First-principles data

Calculations on Ti₅Hf₇N₁₆ [Pm] with GGA-PBEsol (remark: doubtful: the cell and its end members may not have kept one structure) yield an energy of mixing from Hf3N4 and Ti3N4 in the Pnma structure of 26.04 meV/atom.